Computed values

compound & symmetry & method & result \\
\hline
wurtzite aluminum nitride & No. 186 & PBEsol+D3(BJ) & unit cell volume 41.40 Å³; number of atoms in the cell 4; volume per atom 10.35 Å³ \\
Ti4C3N & No. 221 & LDA & unit cell volume (Z = 1) 76.14 Å³ \\